Calculated properties

* O4PdSb [P21/c]: r²SCAN volume of the unit cell 139.8 Å³, number of formula units Z 2
* Hg2P2Se6 [C2/c]: r2SCAN+U+rVV10 volume of the unit cell (Z = 16) 4453 Å³
* BaCuF3 [Pm-3m]: SevenNet-0 (machine-learned potential) volume of the unit cell 77.21 Å³, number of formula units Z 1
* C7H8O2Se [P-1]: r2SCAN+D3(BJ) volume of the unit cell 353.1 Å³, number of atoms in the cell 36
* ScAsSe [I4/mmm]: GGA-PBEsol volume of the unit cell (Z = 4) 228.1 Å³
* phenacite-type trigermanium tetranitride: r²SCAN volume of the unit cell (Z = 2) 173.1 Å³
* In3CuAl3Ge2 [P-62m]: PBEsol+D3(BJ) volume of the unit cell (9 atoms) 164.3 Å³
* HfZrO3S [P21/c]: r²SCAN volume of the unit cell (Z = 4) 305.0 Å³, volume per atom 12.71 Å³
* Sc2Ge2TeF13 [P21/c]: r2SCAN+rVV10 volume of the unit cell (Z = 4) 958.3 Å³
* Al2As3Ga [I-4m2]: PBEsol+D3(BJ) volume of the unit cell 268.5 Å³, number of atoms in the cell 12, volume per atom 22.37 Å³
* SrCd2As2O8 [R-3]: SevenNet-l3i5 (machine-learned potential) volume of the unit cell (hexagonal axes, 39 atoms) 528.9 Å³, volume per atom 13.56 Å³
* CdHg4Mg2S7 [R3m]: PET-MAD-S 1.6+D3(BJ) (machine-learned potential) volume of the unit cell (hexagonal axes) 1035 Å³, number of formula units Z 3